When SrTeO3 (C2/c, no. 15) is calculated with DFT-HSE06, the cell volume is 1518 Å³ and the number of atoms in the cell is 80. We ran DFT-r2SCAN on Cu2PtY5 (I4/mcm, no. 140) and found that its cell volume (32 atoms) is 768.3 Å³. We ran DFT-r2SCAN on MgZrIrGa (P-3) and found that its unit cell volume is 451.7 Å³ and its number of atoms in the cell is 24. When alpha-Mo3Bi2O12 is calculated with vdW-DF3-opt2, the unit cell volume (Z = 4) is 950.0 Å³. When Sr3Hf3Sb2P4 (P-1) is calculated with DFT-HSE06, the unit cell volume is 300.5 Å³ and the number of atoms in the cell is 12. We ran vdW-DF2 on Ga2TeSe (P63mc, no. 186) and found that its unit cell volume is 258.1 Å³ and its number of formula units Z is 2. We ran DFT-PBE on tetragonal perovskite Ti2LaLiO6 and found that its unit-cell volume (10 atoms) is 117.9 Å³. When BiGaO3 (Cmcm) is calculated with DFT-r2SCAN, the conventional cell volume is 238.6 Å³, the number of formula units Z is 4 and the volume per atom is 11.93 Å³. We ran DFT-PBEsol on NbZrHf2N4 (Pmmm, no. 47) and found that its cell volume V is 90.16 Å³ and its number of atoms in the cell is 8. When BiCuO2 (P4mm, no. 99) is calculated with DFT-PBE, the unit cell volume (4 atoms) is 58.52 Å³. We ran GAM on Mn3VTa2 (P63/mmc, no. 194) (remark: doubtful) and found that its conventional cell volume (12 atoms) is 169.5 Å³. When InAu2Sc3 (P4/mmm, no. 123) is calculated with SevenNet-l3i5 (machine-learned potential), the volume of the unit cell (Z = 1) is 126.1 Å³. When BaNiO3-type TiBaS3 is calculated with DFT-PBE, the unit cell volume (Z = 2) is 234.6 Å³. We ran PET-MAD-S 1.6 (machine-learned potential) on C15 Pt2Sr and found that its volume of the conventional unit cell is 479.0 Å³ and its number of formula units Z is 8. When NbPdTe5 (Cmcm) is calculated with vdW-DF-cx, the cell volume is 756.3 Å³, the number of atoms in the cell is 28 and the volume per atom is 27.01 Å³. When AlMo2C (R3m, no. 160) is calculated with DFT-PBEsol, the cell volume (hexagonal axes, Z = 3) is 156.2 Å³ and the volume per atom is 13.02 Å³. When SnGe3 (I-42d, no. 122) is calculated with DFT-r2SCAN, the cell volume V (16 atoms) is 410.7 Å³. When Cu2NiMg2Si (C2/m, no. 12) is calculated with DFT-HSE06, the unit-cell volume is 166.7 Å³ and the number of atoms in the cell is 12. When TiHfGe2 (Pmmn, no. 59) is calculated with DFT-PBE, the volume of the conventional unit cell is 141.3 Å³, the number of atoms in the cell is 8 and the volume per atom is 17.66 Å³. When Co (Fm-3m, no. 225) is calculated with MACE-MPA-0 (machine-learned potential), the conventional cell volume (4 atoms) is 43.60 Å³ and the volume per atom is 10.90 Å³. We ran r2SCAN+rVV10 on Cs2HgAsI6 (Fm-3m) and found that its unit-cell volume is 1648 Å³ and its number of atoms in the cell is 40. We ran DFT-HSE06 on AlGa4Sb5 (I-4m2, no. 119) and found that its unit-cell volume (20 atoms) is 580.4 Å³. We ran DFT-PBEsol on BaLi5 (P6/mmm, no. 191) and found that its unit cell volume is 168.5 Å³, its number of formula units Z is 1 and its volume per atom is 28.09 Å³. We ran HSE06+D3 on Hg5Te4Se (R3m, no. 160) and found that its volume of the conventional unit cell (hexagonal axes, 30 atoms) is 971.7 Å³. When Y2NO (C2/m, no. 12) is calculated with DFT-PBEsol, the volume of the conventional unit cell (8 atoms) is 110.9 Å³. When AlCu2Ir (F-43m, no. 216) is calculated with DFT-HSE06, the unit cell volume (16 atoms) is 206.3 Å³. When Be8WGe7As16 (I-4, no. 82) is calculated with DFT-r2SCAN, the unit cell volume is 1275 Å³ and the number of formula units Z is 2. We ran GFN1-xTB (tight binding) on zinc-blende GaP and found that its unit cell volume is 180.2 Å³ and its number of atoms in the cell is 8. We ran DFT-PBE on rock-salt SrS (Fm-3m, no. 225) and found that its conventional cell volume (8 atoms) is 222.8 Å³. We ran rev-vdW-DF2 on PdXe35 (P-6m2, no. 187) and found that its unit-cell volume is 2102 Å³ and its number of formula units Z is 1. When SiGeS2Se2 (P21, no. 4) is calculated with r2SCAN+D3(BJ), the conventional cell volume (12 atoms) is 307.9 Å³. We ran vdW-DF2 on FeNaCs2Br6 (Fm-3m, no. 225) (remark: not the ground state) and found that its unit cell volume is 1393 Å³ and its number of atoms in the cell is 40.